DFT results

According to r2SCAN+U, TmMn<sub>2</sub>O<sub>6</sub> (P-31m) has a unit cell volume of 98.82 Å³ and a number of atoms in the cell of 9. According to PBE+U, Ti<sub>2</sub>O<sub>3</sub> (R-3m) (remark: doubtful: it relaxed to a cell whose proportions differ from the given one's by over 8%) has a unit cell volume (hexagonal axes) of 339.7 Å³ and a number of atoms in the cell of 15. At the r2SCAN+SOC level, Zr3TiN4 (I4/mmm) shows a unit cell volume (16 atoms) of 184.1 Å³. According to r2SCAN+rVV10, Y2BiSbTe2 (P4/nmm) has a unit cell volume (Z = 2) of 345.0 Å³.